First-principles data

According to HSE06 + SOC, osmium digermanide in C2/m, #12 has a undoped conductivity over relaxation time (third, 300 K) of 0.019 ×10¹⁸ per Ω m s, a undoped conductivity over relaxation time (third, 600 K) of 0.48 ×10¹⁸ per Ω m s and a undoped conductivity over relaxation time (third, 900 K) of 1.8 ×10¹⁸ per Ω m s. According to r²SCAN+U, TlNiTc₂O₈ in C2/m, #12 has a mean Bader charge (Tl) of 0.89 e, a mean Bader charge (Ni) of 1.42 e, a mean Bader charge (Tc) of 2.50 e and a mean Bader charge (O) of -0.91 e. At the r²SCAN+D3(BJ)-ATM level, Ca₂ThS₄ in Cmmm, #65 shows a lowest optical phonon at the zone centre (negative if imaginary) of 61.86 cm⁻¹, a mean electronic relative permittivity of 4.567 and a long-wavelength refractive index (mean over directions) of 2.137. At the r²SCAN+rVV10 with HSE06 band edges level, the Cu₂ZnGeTe₄(001)/BaHfN₂(001) heterojunction shows a valence offset (film less substrate) of 0.42 eV and a conduction offset (film less substrate) of -1.34 eV. At the DFT (r2SCAN) level, Ca₂RhSi in Amm2, #38 shows an energy of formation of -0.6 eV/atom. According to DFT (r2SCAN), In3Ga2As2Bi3 in R3m (remark: without LO-TO splitting) has a top optical phonon of 231 cm-1. According to r²SCAN+rVV10, KLaHg₂Cl₈ in P1̄, #2 has an electrons per atom (filled shells, K 3p) of 6.0, a band centre from the valence band top (filled shells, K 3p) of -11.08 eV, an electrons per atom (filled shells, La 5d) of 1.5, an electrons per atom (filled shells, La 4f) of 0.2, a band centre from the valence band top (filled shells, La 4f) of -0.82 eV and an electrons per atom (filled shells, Hg 5d) of 9.9. At the r²SCAN+rVV10 with HSE06 band edges level, Er on Hg's site in HgCd3Te4 in I-42m (remark: 4f levels left out) shows a transition level above valence band (+1/0) of 1.14 eV and a transition level below conduction band (+1/0) of 0.01 eV. According to DFT (r2SCAN), Y₄Rh₃Ag in P4/mmm, #123 has a states at the Fermi level of 0.53 per eV per atom. At the DFT (r2SCAN) level, Ba₂PdCuSb₂ in P6̄m2, #187 shows a density of states within about 0.2 eV of the Fermi level of 0.279 states/eV per atom, a Drude plasma energy (mean over directions) of 3.101 eV, a Drude plasma energy (in the basal plane) of 3.796 eV, a Drude plasma energy (along c) of 0.181 eV, a resistivity times mean free path, ρλ (mean over directions) of 35.86 10⁻¹⁶ Ω m² and a resistivity times mean free path, ρλ (in the basal plane) of 23.94 10⁻¹⁶ Ω m². At the PBEsol + SOC level, Y₄ZnTe₃ in Cmmm, #65 shows a plasma energy (a) of 2.8 eV, a plasma energy (b) of 2.4 eV and a plasma energy (c) of 2.2 eV. According to HSE06 + SOC, holes in the valence band of potassium nonahydridorhenate in P6̄2m, #189 (remark: The holes are so heavy that they may hop rather than move in bands, which the calculation assumes) has a Seebeck coefficient at 300 K (doping 1e+18 per cm³) of 712 μV/K, a Seebeck coefficient at 300 K (doping 1e+19 per cm³) of 513 μV/K, a Seebeck coefficient at 300 K (doping 1e+20 per cm³) of 314 μV/K and a Seebeck coefficient at 300 K (doping 1e+21 per cm³) of 115 μV/K. According to mBEEF, Pt4AlGa3Ge4 in P-43m has an energy of formation of -0.7 eV/atom. According to r²SCAN+U, Ba₃Mn₂O₆ in I4/mmm, #139 has a field gradient Vzz (Mn) of -3.31 ×10²¹ V/m², a field gradient's asymmetry (Mn) of 0.00, a quadrupole coupling size (Mn) of 26.4 MHz and a highest NQR line (Mn) of 7.92 MHz. According to r²SCAN+rVV10, Sb₂SeBr in R3̄m, #166 has a band centre from the valence band top (filled shells, Br 4p) of -3.71 eV. At the DFT (r2SCAN) level, Y2Zr2N3 in R-3m (spin-orbit: if heavy) shows a logarithmic mean energy of the phonons that couple in r2SCAN, with any correction for spin-orbit coupling of 26.4 meV, a London penetration depth without defects in r2SCAN, with any correction for spin-orbit coupling of 65 nm, a coherence length without defects in r2SCAN, with any correction for spin-orbit coupling of 65 nm, a spread of the superconducting gap over the Fermi surface in r2SCAN, with any correction for spin-orbit coupling of 41 % and a product of λ and the phonons' mean square energy in r2SCAN, with any correction for spin-orbit coupling of 766 meV². According to r²SCAN+D3(BJ), Cs2KRbAu4Se4 in Imm2 has a theoretical band gap of 2.0 eV. According to r²SCAN+U, BaMo(BO₃)₂ in P1̄, #2 (remark: without LO-TO splitting) has a top optical phonon of 1278 cm-1. According to DFT (PBEsol), TiV₂Si in P4₂/mmc, #131 has a shear modulus of 59.4 GPa and a Young's modulus of 161 GPa. According to DFT (r2SCAN), TiFeAl in Cmcm has a mean interband ε2 from 800 to 2500 nm of 31. According to DFT (r2SCAN), Zr₂Zn₂C in R3̄m, #166 has a states at the Fermi level per eV per atom of its element (Zr 4d) of 0.46, a states at the Fermi level per eV per atom of its element (Zn 3d) of 0.004 and a states at the Fermi level per eV per atom of its element (C 2p) of 0.084. According to DFT (r2SCAN), CeThO4 in P4/mmm has a density of 8.60 g/cm³, an energy above competing phases of 9 meV/atom and a cohesive energy of 7.49 eV/atom. At the PBEsol+DMFT at 600 K level, KCrF6 in R-3 shows a magnetic ions' share of the states at the poorer edge of the gap by DMFT, taken as 0 if there is no gap or a wide band sets it of 0.00 %. At the r²SCAN+U level, AcNpO4 in C2/c shows an electrons per atom (filled shells, Ac 6d) of 1.0, a band centre from the valence band top (filled shells, Ac 6d) of -3.45 eV, an electrons per atom (filled shells, Ac 5f) of 0.4, a band centre from the valence band top (filled shells, Ac 5f) of -2.74 eV, an electrons per atom (filled shells, Np 6d) of 1.5 and a band centre from the valence band top (filled shells, Np 6d) of -3.90 eV.